Calculated properties

MPB, on r2SCAN with the gap of HSE06 predicts that Ba4ZrTi3O12 (barium zirconium titanium oxide) [I4mm, tetragonal] has a shortest wavelength with anomalous dispersion in a waveguide of 662 nm.